Computed values

Calculations on C9H7N3 (space group P-1, triclinic) with hybrid DFT (HSE06) yield a calculated E_g (direct) of 2.87 eV and a calculated band gap with SOC of 2.62 eV.